MEAM (force field) run on Mn3CoFe6Ni6 (space group I4mm) finished: volume of the conventional unit cell = 370.5 Å³, number of formula units Z = 2